Crystal; Symmetry; Case; Theory; Remark; Result
C4H5BrIN3; P-1; -; DD-r2SCANH; -; calculated E_g 4.31 eV
triclinic TiAl23GdGe5O48; P1; -; r²SCAN; the magnetic order is undecided; magnetic moment 0.09 μ_B/atom
Ruddlesden-Popper Zn2K3F7; -; -; r²SCAN; -; formation energy -2.86 eV atom⁻¹
K2VBr3F; Immm; on the lattice of K2VCl3F; r²SCAN; -; lowest ω_opt(Γ) (< 0 if imaginary) 43.35 cm-1